Simulation summary

crystal	space group	system	functional	remark	intraband plasma energy for polarisation parallel to the c axis [eV]
VNb$_{2}$	I4/mmm	same cell size and shape as VW$_{2}$	DFT-r2SCAN	doubtful	7.534